First-principles data

Formula, Symmetry, Case, Functional, Remark, Result
C9H7Mo2N7O6, P-1, -, r2SCAN+rVV10, -, electron mass (along b) 1.2 m_e
BiTiNbO6, P1, "(001) surface, ending in half a plane of Bi over O and O, from the bulk band edges", r2SCAN, -, surface electron affinity 2.96 eV
tetragonal Er4Co3Ga16, "P4/mmm, tetragonal", -, r2SCAN, -, reflectance (450 nm) 57 %; reflectance (550 nm) 57 %; reflectance (633 nm) 58 %; reflectance (650 nm) 58 %
Mg2ZnAs2, Ibam, -, r2SCAN, -, elastic constant (C11) 102 GPa; elastic constant (C12) 46.3 GPa; elastic constant (C13) 40.1 GPa; elastic constant (C22) 86.9 GPa; elastic constant (C23) 63.9 GPa; elastic constant (C33) 91.2 GPa
tetragonal Sc3HfIr4, "I4/mmm, tetragonal", -, r2SCAN, -, wavelength (dip in reflectance) 460 nm; reflectance (dip in reflectance) 32 %
Zr15VO32, P1, -, r2SCAN+U shifted to the HSE06 gap, -, refractive index at 589 nm (at 4° from c) 2.08; refractive index at 589 nm (at 22° from b) 2.15; refractive index at 589 nm (at 20° from a) 2.16
rhombohedral Nd2(C3H2O6)3·6H2O, "R32, rhombohedral", -, r2SCAN+rVV10 shifted to the HSE06 gap, 4f levels left out, onset of direct absorption at 1 per μm 5.86 eV; computed onset above band gap 0.02 eV; onset of direct absorption at 10 per μm 7.11 eV; direct absorption at 589 nm 0.00 per μm; efficiency of an ideal solar cell 0.5 μm thick by direct absorption 0.0 %
cubic Zr6IrSn, "Pm-3, cubic", -, r2SCAN, -, absorption of a small sphere in water (400 to 700 nm) 15 μm²/μm³; absorption of a small sphere in water (700 to 1350 nm) 3.3 μm²/μm³
triclinic K3Ge(OH)S3·H2O, "P-1, triclinic", "Vac(S), on the 2i (0.23, 0.27, 0.91) site", DD-RSH-CAM, further charges may be stable, transition level above valence band (+2/0) 2.88 eV; transition level below conduction band (+2/0) 2.97 eV
orthorhombic BiGa2AlN4, "Aem2, orthorhombic", -, revTPSS, doubtful: the gap is so narrow that the bands may be inverted, hole mass (harmonic mean over directions) 1.313 m_e
P63mc ZnO(10-10)/P41212 SiO2(001), -, -, r2SCAN+rVV10 with HSE06 band edges, -, valence offset (film less substrate) 2.00 eV; conduction offset (film less substrate) -3.03 eV
Ag2TeSe2S, Cc, electrons, HSE06 + SOC, -, highest power factor over relaxation time (300 K) 10 ×10¹⁰ W/(m K² s); highest power factor over relaxation time (600 K) 26 ×10¹⁰ W/(m K² s); highest power factor over relaxation time (900 K) 35 ×10¹⁰ W/(m K² s)